{"formula": "Ti2Co2Ir2ZnIn", "sg": "P-4m2, No. 115", "xc": "DFT (r2SCAN)", "interband imaginary permittivity ε″ at 0.5 eV": 26, "interband imaginary permittivity ε″ at 0.75 eV": 33, "interband imaginary permittivity ε″ at 1 eV": 25, "interband imaginary permittivity ε″ at 1.25 eV": 15, "interband imaginary permittivity ε″ at 1.5 eV": 16, "interband imaginary permittivity ε″ at 2 eV": 22}
{"formula": "BaCl2·2H2O", "sg": "P21/c, No. 14", "xc": "DFT (r2SCAN)", "mh* (8° from c) [m_e]": 3.8, "hole effective mass along the b axis [m_e]": 7.7, "effective hole mass along a direction tilted 8° from the normal to the b–c plane [m_e]": 8.4}